| Compound | Space group | Functional | Result |
|---|---|---|---|
| HgAg3Ti4Zr4 | #107 | SOGGA | cell volume (24 atoms) 446.9 Å³; volume per atom 18.62 Å³ |
| Ga3CuK2Se6 | #15 | BLYP | cell volume (96 atoms) 2797 Å³; volume per atom 29.14 Å³ |
| Hf4ZnSnN2 | P-6m2 | r2SCAN | cell volume (Z = 1) 128.4 Å³ |
| CrSi2-type Al2W | - | r2SCAN | cell volume (9 atoms) 136.7 Å³; volume per atom 15.19 Å³ |
| ZnHoPO | #186 | r2SCAN | cell volume (Z = 4) 259.8 Å³; volume per atom 16.24 Å³ |
| CoFe2 | #65 | r2SCAN | cell volume (Z = 4) 136.9 Å³ |
| Ge2Sn | #164 | r2SCAN | cell volume 161.3 Å³; number of formula units Z 2; volume per atom 26.88 Å³ |
| CrN (chromium nitride) | #87 | r2SCAN | cell volume 190.7 Å³; number of formula units Z 8; volume per atom 11.92 Å³ |
| CrB-type VB | Cmcm | PET-MAD-S 1.6 (machine-learned potential) | cell volume 72.02 Å³; number of atoms in the cell 8; volume per atom 9.002 Å³ |
| Co2NaO4 | #166 | r2SCAN | cell volume (hexagonal axes) 446.9 Å³; number of formula units Z 6 |
| In2MgSeS3 | #76 | r2SCAN+rVV10 | cell volume (Z = 4) 639.5 Å³ |
| AgRuLa4 | #15 | r2SCAN | cell volume (Z = 4) 789.8 Å³ |
| VAlSiO6 | #122 | r2SCAN | cell volume (Z = 8) 1214 Å³; volume per atom 16.86 Å³ |
| HfGeTe | #129 | PBE | cell volume (6 atoms) 129.8 Å³ |
| VTiHf2N | #123 | MS-PBEl | cell volume 79.10 Å³; number of atoms in the cell 5 |
| skutterudite Ru4CeSb12 | - | HSEsol | cell volume 777.6 Å³; number of formula units Z 2 |
| Ta10NiBa4O30 | #5 | r2SCAN+U | cell volume (Z = 2) 1210 Å³; volume per atom 13.44 Å³ |
| Zn2LiBO4 | #82 | r2SCAN | cell volume 148.5 Å³; number of formula units Z 2 |
| MoTi2Ge2 | #127 | r2SCAN | cell volume 155.6 Å³; number of atoms in the cell 10 |
| V3Ga (vanadium-gallium) | #194 | HSE06 | cell volume 108.2 Å³; number of atoms in the cell 8 |
| In4BSb5 | #160 | HISS | cell volume (hexagonal axes, 30 atoms) 932.4 Å³ |
| SnRu6Hf5 | #71 | r2SCAN | cell volume (24 atoms) 402.5 Å³ |
| TaFe2 | #194 | PBE | cell volume 155.4 Å³; number of formula units Z 4 |
| LiCoAs | P4/nmm | MACE-MPA-0 (machine-learned potential) | cell volume 88.49 Å³; number of formula units Z 2 |